Calculated properties

crystal	symmetry	theory	result
C₃H₆N₄O₃	No. 15	r2SCAN+rVV10	mean Bader effective charge Q_B of C 2.01 e; mean Bader effective charge Q_B of H 0.51 e; mean Bader effective charge Q_B of O -1.27 e; mean Bader effective charge Q_B of N -1.33 e
Cu₄ZrY	No. 47	r²SCAN	mean Bader effective charge Q_B of Y 1.60 e; mean Bader effective charge Q_B of Zr 1.52 e; mean Bader effective charge Q_B of Cu -0.78 e
YbNa₃Br₆	No. 5	r2SCAN+rVV10	mean Bader effective charge Q_B of Na 0.87 e; mean Bader effective charge Q_B of Yb 1.95 e; mean Bader effective charge Q_B of Br -0.76 e
PtPdZr₂	No. 38	r²SCAN	mean Bader effective charge Q_B of Zr 1.71 e; mean Bader effective charge Q_B of Pd -1.51 e; mean Bader effective charge Q_B of Pt -1.92 e